Simulation summary

crystal & space group & theory & result \\
\hline
CuPt$_2$ & C2/c & r2SCAN+SOC & unit cell volume 170.3 Å³; number of formula units Z 4; volume per atom 14.19 Å³ \\
LaO$_6$SrTi$_2$ & I-42m & r2SCAN+rVV10 & unit cell volume 238.9 Å³; number of formula units Z 2; volume per atom 11.94 Å³ \\
MoRu$_2$Ti$_3$ & P4/mmm & r2SCAN & unit cell volume 89.03 Å³; number of atoms in the cell 6 \\
MgNa2SnS4 & I-4 & r2SCAN & unit cell volume (Z = 2) 409.7 Å³ \\
Hf$_2$VW$_3$ & R-3m & PBE & unit cell volume (hexagonal axes, 18 atoms) 321.5 Å³ \\
CuLaS$_3$Sn & P2$_1$/m & r2SCAN & unit cell volume (12 atoms) 270.7 Å³ \\
Ca2MnBiO6 & C2/m & r2SCAN & unit cell volume (20 atoms) 249.0 Å³ \\
Ge$_5$Ir$_4$ & P-4c2 & r2SCAN & unit cell volume (36 atoms) 585.0 Å³ \\